Compound	Space group	Functional	Result
AsIrO5	P212121, no. 19	r2SCAN+rVV10	unit-cell volume 341.9 Å³; number of atoms in the cell 28
Al2Sn2Sr	I4/mmm, no. 139	r2SCAN	unit-cell volume 269.2 Å³; number of atoms in the cell 10
Al4Mg5Zn4	I4/m, no. 87	r2SCAN	unit-cell volume 470.3 Å³; number of atoms in the cell 26; volume per atom 18.09 Å³
Cu2MgO4	I41/a, no. 88	r2SCAN	unit-cell volume 268.5 Å³; number of formula units Z 4
Cu4GeSiTi3	P-6, no. 174	PET-OMAD-S (machine-learned potential)	unit-cell volume 121.7 Å³; number of atoms in the cell 9
CaCdO4Zn2	Amm2, no. 38	BLYP+D3	unit-cell volume (16 atoms) 246.5 Å³; volume per atom 15.40 Å³
Ni5Pt6	P1	r2SCAN	unit-cell volume 148.5 Å³; number of formula units Z 1; volume per atom 13.50 Å³
Ca3CdO4	Pm-3m, no. 221	r2SCAN	unit-cell volume 108.5 Å³; number of formula units Z 1
IrLiNb	P-62m, no. 189	SG4	unit-cell volume (9 atoms) 130.1 Å³
Cu3InSe4Sr	Ama2, no. 40	r2SCAN	unit-cell volume (Z = 4) 830.7 Å³
open-framework Si (Si24)	Cmcm	r2SCAN	unit-cell volume (24 atoms) 520.8 Å³
Ca2Ga7Ge	P-4m2	r2SCAN	unit-cell volume 201.8 Å³; number of atoms in the cell 10
Ga6Sc5Zr5	Amm2, no. 38	r2SCAN	unit-cell volume (Z = 2) 654.4 Å³
CdMg2S5Zn2	I-4m2, no. 119	HSE06	unit-cell volume 441.7 Å³; number of formula units Z 2
PdPtGeSi	Pm	PET-OMAD-S (machine-learned potential)	unit-cell volume (8 atoms) 122.9 Å³
BeP	C2/m	r2SCAN	unit-cell volume (8 atoms) 119.2 Å³
CoCu	P2/m	SevenNet-l3i5 (machine-learned potential)	unit-cell volume 68.32 Å³; number of formula units Z 3
B4CoTi	Cmmm, no. 65	PBE	unit-cell volume (24 atoms) 195.1 Å³
N6Ti5Zr	C2/m, no. 12	PBEsol	unit-cell volume (24 atoms) 234.4 Å³; volume per atom 9.768 Å³
CGe2Si	P-4m2, no. 115	PET-MAD-S 1.6 (machine-learned potential)	unit-cell volume 65.40 Å³; number of formula units Z 1; volume per atom 16.35 Å³
Ag3Pt5	Amm2, no. 38	PET-OMat-S (machine-learned potential)	unit-cell volume (Z = 2) 259.6 Å³
AgLa2Mg3	P4332, no. 212	r2SCAN	unit-cell volume 633.6 Å³; number of atoms in the cell 24
AlGaIn2P3Sb	Pm, no. 6	r2SCAN	unit-cell volume 200.7 Å³; number of formula units Z 1
spinel Cr2S4Zn	-	PBE	unit-cell volume 1010 Å³; number of formula units Z 8
Cs2CuRb3Sb2	R3m, no. 160	optB88-vdW	unit-cell volume (hexagonal axes) 962.7 Å³; number of atoms in the cell 24
C20H8S2	P21/c	r2SCAN+D3(BJ)-ATM	unit-cell volume (Z = 2) 637.6 Å³; volume per atom 10.63 Å³
Hf2N5TiVZr	Imm2, no. 44	PET-OMat-S (machine-learned potential)	unit-cell volume (20 atoms) 218.2 Å³
In7P3Sb4	R3m	PW91	unit-cell volume (hexagonal axes, 42 atoms) 1362 Å³
Ge2Si	C2/m, no. 12	GFN1-xTB (tight binding)	unit-cell volume (12 atoms) 282.3 Å³
MgNSc3	Pm, no. 6	r2SCAN	unit-cell volume 191.2 Å³; number of formula units Z 2
F6Mg2Pb	P-31m, no. 162	SevenNet-0+D3(BJ) (machine-learned potential)	unit-cell volume 127.0 Å³; number of atoms in the cell 9; volume per atom 14.11 Å³
As2Se3	Pnma	r2SCAN+rVV10	unit-cell volume (Z = 4) 498.6 Å³; volume per atom 24.93 Å³